r2SCAN+rVV10 gives KLi2VO4 [I-42m] a unit cell volume of 195.7 Å³ and a number of atoms in the cell of 16.
DFT-HSE06 gives CaLaAl₂Si₂ [C2/m] a unit cell volume (Z = 2) of 271.3 Å³ and a volume per atom of 22.60 Å³.
DFT-r2SCAN gives ThSiSe [P2₁/m] a unit cell volume (Z = 2) of 143.9 Å³ and a volume per atom of 23.99 Å³.
PBE+D3(BJ) gives GaSbTe3 [R3m] a unit cell volume (hexagonal axes, Z = 3) of 428.8 Å³ and a volume per atom of 28.58 Å³.
rev-vdW-DF2 gives IrPt [I4₁/amd] a unit cell volume of 118.9 Å³, a number of atoms in the cell of 8 and a volume per atom of 14.86 Å³.
EAM (force field) gives Pd3Cu3Au2 [Cmmm] a unit cell volume (16 atoms) of 229.0 Å³.
DFT (LDA) predicts that InGaO₃ [Cm] has a unit cell volume (Z = 4) of 232.6 Å³.
DFT-r2SCAN predicts that Sc2AlN [P63/mmc] has a unit cell volume of 129.0 Å³, a number of atoms in the cell of 8 and a volume per atom of 16.12 Å³.